{"compound": "IrWO5", "space_group": "Amm2", "method": "SevenNet-l3i5 (machine-learned potential)", "unit cell volume (14 atoms) [Å³]": 188.7}
{"compound": "FeCo7", "space_group": "P4/mmm", "method": "r²SCAN", "unit cell volume (Z = 1) [Å³]": 88.56, "volume per atom [Å³]": 11.07}
{"compound": "NiAs-type manganese antimonide", "space_group": "P63/mmc", "method": "r²SCAN", "volume of the unit cell (Z = 2) [Å³]": 86.76}
{"compound": "Ti2Fe2Rh2SiAl", "space_group": "P-4m2", "method": "HSE03", "conventional cell volume [Å³]": 102.9, "number of formula units Z": 1}
{"compound": "BaCaMg", "space_group": "I4mm", "method": "r²SCAN", "unit cell volume [Å³]": 254.8, "number of formula units Z": 2}
{"compound": "Zn3Fe2Al4Te12", "space_group": "Cm", "method": "r2SCAN+rVV10", "unit-cell volume [Å³]": 1218, "number of formula units Z": 2}
{"compound": "Ti5Pd", "space_group": "P4/mmm", "method": "r2SCAN+rVV10", "cell volume (Z = 1) [Å³]": 98.94}
{"compound": "Sc2ZrS4", "space_group": "Cmmm", "method": "HSE", "volume of the unit cell (14 atoms) [Å³]": 274.2, "volume per atom [Å³]": 19.58}
{"compound": "rock-salt titanium nitride", "space_group": "Fm-3m", "method": "DFT-LDA", "unit cell volume (Z = 4) [Å³]": 72.61}
{"compound": "scheelite-type AgTcO4", "space_group": "I41/a", "method": "GGA-PBE", "unit cell volume (24 atoms) [Å³]": 351.4}
{"compound": "LaIrPtSi2", "space_group": "I4mm", "method": "r²SCAN", "volume of the conventional unit cell [Å³]": 184.2, "number of atoms in the cell": 10}
{"compound": "Zr3TiO", "space_group": "Pm-3m", "method": "GGA-PBEsol", "unit-cell volume (5 atoms) [Å³]": 86.98}
{"compound": "TaCr2MoN4", "space_group": "Pmm2", "method": "GGA-PBEsol", "unit cell volume (8 atoms) [Å³]": 73.05, "volume per atom [Å³]": 9.132}
{"compound": "Pt2Ni3Pb4", "space_group": "P3m1", "method": "r2SCAN+rVV10", "unit cell volume [Å³]": 168.4, "number of formula units Z": 1}
{"compound": "Na2NiPd2Se4", "space_group": "Fmmm", "method": "r²SCAN", "volume of the unit cell (36 atoms) [Å³]": 803.8}
{"compound": "MgZn2O3", "space_group": "P3m1", "method": "DFT-LDA", "cell volume [Å³]": 137.2, "number of atoms in the cell": 12, "volume per atom [Å³]": 11.44}
{"compound": "lead(IV) sulfide (PbS2)", "space_group": "P63mc", "method": "rev-vdW-DF2", "unit-cell volume [Å³]": 142.0, "number of formula units Z": 2}
{"compound": "CsRbZn2SbP", "space_group": "P-3m1", "method": "AM05", "unit cell volume [Å³]": 375.9, "number of formula units Z": 2}
{"compound": "Cu3AsSe3S", "space_group": "R3m", "method": "r²SCAN", "conventional cell volume (hexagonal axes) [Å³]": 494.4, "number of atoms in the cell": 24}
{"compound": "ScGaP2S6", "space_group": "R3", "method": "r2SCAN+rVV10", "cell volume (hexagonal axes) [Å³]": 737.4, "number of formula units Z": 3}
{"compound": "SnMgSe2", "space_group": "P63mc", "method": "r2SCAN+rVV10", "unit cell volume [Å³]": 225.2, "number of atoms in the cell": 8}
{"compound": "Al2TiO4", "space_group": "Fd-3m", "method": "r2SCAN+U", "conventional cell volume (Z = 8) [Å³]": 569.0}
{"compound": "As3N5", "space_group": "Imm2", "method": "SevenNet-0 (machine-learned potential)", "volume of the conventional unit cell (16 atoms) [Å³]": 192.3}
{"compound": "B2 YAu", "space_group": "Pm-3m", "method": "revPBE", "unit cell volume (2 atoms) [Å³]": 47.86, "volume per atom [Å³]": 23.93}
{"compound": "AgCuIn2S4", "space_group": "I-4", "method": "r2SCAN+rVV10", "volume of the conventional unit cell (Z = 2) [Å³]": 360.2}
{"compound": "SrMgZn2Si2", "space_group": "C2/m", "method": "GGA-PBEsol", "unit cell volume [Å³]": 234.1, "number of atoms in the cell": 12, "volume per atom [Å³]": 19.51}
{"compound": "LiMg2GaS4", "space_group": "I-42m", "method": "r²SCAN", "unit cell volume (Z = 2) [Å³]": 343.2}
{"compound": "L12 Pt3Ag", "space_group": "Pm-3m", "method": "GGA-PBEsol", "cell volume V [Å³]": 61.14, "number of formula units Z": 1}
{"compound": "Cd2Zn2S3Se", "space_group": "R3m", "method": "GGA-PBEsol", "unit cell volume (hexagonal axes, 24 atoms) [Å³]": 544.5}
{"compound": "Co4HfNbSi4", "space_group": "Cmmm", "method": "HSE12s", "conventional cell volume [Å³]": 251.2, "number of atoms in the cell": 20, "volume per atom [Å³]": 12.56}
{"compound": "GaBiTa2O8", "space_group": "Cm", "method": "GGA-PBEsol", "cell volume V [Å³]": 301.8, "number of atoms in the cell": 24, "volume per atom [Å³]": 12.58}
{"compound": "BiInGa2O6", "space_group": "P-3m1", "method": "GGA-PBEsol", "unit-cell volume (Z = 1) [Å³]": 124.6}